| Formula | Symmetry | Functional | Lattice thermal conductivity at 300 K by Slack's formula [W/(m K)] |
|---|---|---|---|
| Cs₂GeO₃ | C2/m, monoclinic | Slack's formula on r²SCAN's elastic constants | 0.2 |
| ZnBeTe2 | I-42d | Slack's formula on r²SCAN+rVV10's elastic constants | 5.7 |